DFT results

When AgCuSe2 (C2/m) is calculated with r²SCAN+rVV10, the unit cell volume is 159.4 Å³, the number of formula units Z is 2 and the volume per atom is 19.93 Å³. When TiZnAl2 (P4/mmm) is calculated with r2SCAN meta-GGA, the unit cell volume (Z = 1) is 60.16 Å³. We ran BEEF-vdW on molybdenum sesquisulfide (P2_1/m) and found that its unit cell volume (Z = 2) is 169.1 Å³ and its volume per atom is 16.91 Å³. We ran r²SCAN+rVV10 on Rb2As2P (Fmmm) and found that its unit cell volume (40 atoms) is 1340 Å³ and its volume per atom is 33.49 Å³. We ran r2SCAN meta-GGA on La4Lu (Immm) and found that its unit cell volume is 354.2 Å³ and its number of atoms in the cell is 10. When Fe2OSe (P4/mmm) is calculated with PBE+D2 (remark: not the ground state), the unit cell volume is 53.55 Å³ and the number of atoms in the cell is 4. When Ag6Ni5O8 (P2/m) is calculated with r2SCAN meta-GGA, the unit cell volume is 228.0 Å³, the number of formula units Z is 1 and the volume per atom is 12.00 Å³. We ran r2SCAN meta-GGA on RhPSe (P21/c) and found that its unit cell volume (Z = 4) is 204.5 Å³ and its volume per atom is 17.04 Å³. We ran DFT (PBEsol) on Pt3PdSi2 (C222) and found that its unit cell volume (Z = 2) is 182.7 Å³. When Ca4Mg2As2BiSb (Cm) is calculated with HSE06 hybrid DFT, the unit cell volume is 569.4 Å³ and the number of atoms in the cell is 20. We ran SevenNet-0 (machine-learned potential) on zirconium silicate (P-4m2) and found that its unit cell volume is 62.93 Å³ and its number of atoms in the cell is 6. When WTiIr2 (Pmm2) is calculated with DFT (PBEsol), the unit cell volume is 58.98 Å³, the number of formula units Z is 1 and the volume per atom is 14.74 Å³. We ran DFT (PBE) on Sc2Fe2In (P4/mbm) and found that its unit cell volume is 180.3 Å³ and its number of atoms in the cell is 10. When Cu2CrSnSe4 (I-42m) is calculated with DFT (PBEsol), the unit cell volume is 365.6 Å³ and the number of formula units Z is 2. When Mg3In2O6 (R3m) is calculated with r2SCAN meta-GGA, the unit cell volume (hexagonal axes, 33 atoms) is 420.5 Å³. We ran SevenNet-0 (machine-learned potential) on NaTi2BiO6 (R3) and found that its unit cell volume (hexagonal axes, Z = 3) is 364.9 Å³. When PbFCl-type lanthanum fluoride selenide is calculated with DFT (PBEsol), the unit cell volume is 119.4 Å³ and the number of formula units Z is 2. When α-germanium telluride (R3m) is calculated with r2SCAN meta-GGA, the unit cell volume (hexagonal axes) is 167.5 Å³ and the number of formula units Z is 3. When ScCuGe (P-62m) is calculated with r2SCAN meta-GGA, the unit cell volume (9 atoms) is 144.9 Å³. When Hg4Cu (I4/mmm) is calculated with PET-OMat-S (machine-learned potential), the unit cell volume (Z = 2) is 226.8 Å³ and the volume per atom is 22.68 Å³. We ran SevenNet-l3i5 (machine-learned potential) on TaNb3N4 (R-3m) and found that its unit cell volume (hexagonal axes) is 263.7 Å³ and its number of formula units Z is 3. When La3GeN (Pm-3m) is calculated with DFT (PBEsol), the unit cell volume (5 atoms) is 122.3 Å³. We ran r²SCAN+D4 on Cu2ZrCl6 (R-3) and found that its unit cell volume (hexagonal axes, Z = 3) is 621.3 Å³. When Rh7Co (Fm-3m) is calculated with SCAN+rVV10 (remark: not the ground state), the unit cell volume is 424.6 Å³ and the number of formula units Z is 4. When ScNbP2I2 (Pm) is calculated with PBE+D3(BJ), the unit cell volume (6 atoms) is 160.6 Å³. We ran r2SCAN meta-GGA on Mo6RhPb (Pm-3) and found that its unit cell volume is 129.6 Å³ and its number of atoms in the cell is 8. When YNi2Sb (P6_3/mmc) is calculated with PET-OMat-S (machine-learned potential), the unit cell volume is 141.2 Å³ and the number of formula units Z is 2. We ran DFT (PBEsol) on diplatinum silicide (Fm-3m) and found that its unit cell volume is 182.3 Å³ and its number of formula units Z is 4. We ran r2SCAN meta-GGA on Zr2Ni2H (Pm) and found that its unit cell volume (5 atoms) is 67.65 Å³. When A-type praseodymium(III) oxide is calculated with PBE+D3, the unit cell volume is 79.60 Å³, the number of atoms in the cell is 5 and the volume per atom is 15.92 Å³. When CrMoO6 (P4mm) is calculated with SevenNet-l3i5 (machine-learned potential) (remark: doubtful: it relaxed to a cell whose proportions differ from the given one's by over 8%), the unit cell volume (8 atoms) is 123.1 Å³. When NaLi3Sr2S4 (Cm) is calculated with DFT (PBEsol), the unit cell volume (20 atoms) is 420.9 Å³.